Calculated properties

| Compound | Symmetry | Case | measured | Theory | Formation energy per atom [eV/atom] |
|---|---|---|---|---|---|
| La2AuI2 | R-3m | - | - | r²SCAN+D3 | -1.3 |
| tantalum pentoxide | Pmmn, No. 59 | - | Ta2O5 (phase not stated): formation enthalpy = -2050 kJ/mol (293 K) | PBE | -2.9 |
| MoRuAs2 | P2_1/m, No. 11 | - | - | r2SCAN | -0.2 |
| LuThPd2 | Pmma | - | - | r2SCAN | -0.9 |
| Tl3Sb | I4/mmm, No. 139 | - | - | r2SCAN | 0.0 |
| θ-alumina | - | - | Al2O3 (phase not stated): formation enthalpy = -1678 kJ/mol | r2SCAN | -3.3 |
| NaMn3N4 | Pm-3m | - | - | r2SCAN | -0.1 |
| Na2BeSnS4 | I-4 | - | - | r2SCAN | -1.0 |
| In2PSb | R-3m, No. 166 | - | - | PBEsol | 0.0 |
| KBa2SnS4Cl | I4/mcm, No. 140 | - | - | r²SCAN+rVV10 | -1.8 |
| Sc3PtAu3Al2 | Amm2 | no spin | - | r2SCAN | -0.9 |
| VFeSb | F-43m | no spin | - | r²SCAN+rVV10 | -0.1 |
| MgHfCdB3 | P-3m1, No. 164 | - | - | r2SCAN | -0.6 |
| BaMo2N4 | I422, No. 97 | - | - | r2SCAN | -0.5 |
| InSbS2 | Pc, No. 7 | - | - | r2SCAN | -0.3 |
| Cs2Sn2O3 | R3m, No. 160 | - | - | r²SCAN+rVV10 | -1.6 |